DFT results

* β-hafnium(1 0 0) surface, Hf-terminated, with Hf beneath: DFT (r2SCAN) tensile surface stress averaged over directions 2.9 N/m
* SrYGa3O7 (space group Cmm2): DFT (r2SCAN) nearest neighbours (Ga–O) 1.79 Å, nearest neighbours (Y–O) 2.28 Å, nearest neighbours (Sr–O) 2.53 Å
* V₃Cr₅ (space group Im3̄m, no. 229), Ni-for-Cr substitution (Ni_Cr) (next to 8 Cr), 1 in 20: hybrid DFT (HSE06) substitution energy 0.00 eV
* RbCd₃Cl₇ (space group C2/m, no. 12): r2SCAN+rVV10 electrons per atom (filled shells, Rb 4p) 6.0, band centre from the valence band top (filled shells, Rb 4p) -8.57 eV, electrons per atom (filled shells, Cd 4d) 10, band centre from the valence band top (filled shells, Cd 4d) -6.75 eV, electrons per atom (filled shells, Cl 3p) 5.7, band centre from the valence band top (filled shells, Cl 3p) -1.50 eV
* AuSn₄As₃ (space group R3m, no. 160): r2SCAN+rVV10 layer thickness between outermost nuclei 13.05 Å, layer strain when freed 0.0 %, layer spacing in the crystal 16.86 Å, shortest contact between layers 3.80 Å
* Mg₂Cd₃S₂Se₃ (space group Cm, no. 8): PBEsol+D3(BJ) hole mass (harmonic mean over directions) 0.571 m_e
* HfZrO4 (space group Pc), Ga on Hf's site next to Sc on Hf's site, an ordered alloy: DFT (r2SCAN) (remark: the host may rearrange around Ga_Hf–Sc_Hf(+1); a lower state of Ga_Hf–Sc_Hf(+1) may be missing; the host may rearrange around Ga_Hf–Sc_Hf(0)) transition level above valence band (+1/0) 0.06 eV
* AuCuSb (space group P213): PET-MAD-S 1.6 (machine-learned potential) longitudinal speed of sound in a polycrystal 3.373 km/s, transverse speed of sound in a polycrystal 1.288 km/s, elastic Debye temperature 161.9 K
* AgTeO₂(NO₃) (space group Pbcn, no. 60), (1 1 0) facet, Ag-terminated, with 2 O beneath, from the bulk band edges: hybrid DFT (HSE06) surface ionization energy 7.27 eV
* Sc₂FeCo₅B₂ (space group P4/mbm, no. 127): DFT (r2SCAN) shear modulus 124 GPa, Young's modulus 306 GPa, Poisson ratio 0.23, density 6.94 g/cm³, hydrostatic bulk modulus 191 GPa, universal anisotropy index 0.04
* Zr₂Mn₂Sn (space group Cmmm, no. 65): DFT (r2SCAN) largest spin moment within a sphere 3.46 μB
* wolframite-type scandium tantalate(0 1 0) surface, terminated by 2 O, with Sc beneath, from the bulk band edges: DFT (r2SCAN) surface ionization energy 7.37 eV
* La₄CoRu₃Si₄ (space group P4̄m2, no. 115): DFT (r2SCAN) interband ε2 (3 eV) 14, interband ε2 (5 eV) 8.8
* tetragonal perovskite strontium zirconium oxide, antisite Zr on the Sr sublattice (Zr_Sr): r2SCAN with HSE06 band edges (remark: further charges may be stable; The perfect crystal gains by a distortion that a defect or a carrier set off in another calculation, so it is probably unstable at 0 K, and these numbers are for the undistorted form) emission width at 300 K (hole capture at charge +1) 0.64 eV
* ScNi₃Ge₂ (space group P6/mmm, no. 191): DFT (r2SCAN) volume 13.9 Å³/atom
* CaZrTi₂O₇ (space group C2, no. 5): r2SCAN-L formation energy -3.37 eV/atom; vs observed: CaZrTi2O7 (zirconolite, C2/c): formation enthalpy -3713.8 kJ/mol (298.15 K, oxide melt solution calorimetry)
* Co₃Au₃Sn₂ (space group Pm, no. 6): hybrid DFT (HSE06) net magnetic moment 0.00 μB/atom
* InGaAs₂(001) covered by ZrCr₂: r2SCAN with HSE06 band edges (remark: this method failed its lab check) electron barrier -0.11 eV, hole barrier 0.63 eV
* K₂AgU₃Se₈ (space group Cm, no. 8): r2SCAN+rVV10 magnetisation 0.13 T, spin polarisation at Fermi level 100 %
* Y5Al (space group P4/mmm): DFT (r2SCAN) density 4.31 g/cm³
* Sr2Ta5O9 (space group P4/mmm): DFT (r2SCAN) calculated band gap with spin-orbit coupling 0.00 eV
* AlInAs₂(100) [P4̄m2] [zincblende (110)]/Gd₂Ti₂O₇(110) [Fd3̄m] interface: r2SCAN+rVV10 work of separation 0.48 J/m², shortest distance across 1.76 Å, interface dipole 0.83 eV
* Pr₃Ir₄Ge₁₃ (space group Pm3̄n, no. 223): DFT (r2SCAN) formation energy -0.49 eV/atom
* Sr₃Cu₂Si₃ (space group Amm2, no. 38): DFT (PBEsol) logarithmic mean energy of the phonons that couple 14.6 meV, London penetration depth without defects 103 nm, coherence length without defects 157 nm, spread of the superconducting gap over the Fermi surface 51 %, product of λ and the phonons' mean square energy 221 meV²